Calculated properties

Mg₂Ca₂AsSe₂Cl (space group Imm2, orthorhombic) by HSE03 → unit cell volume (Z = 2) 379.1 Å³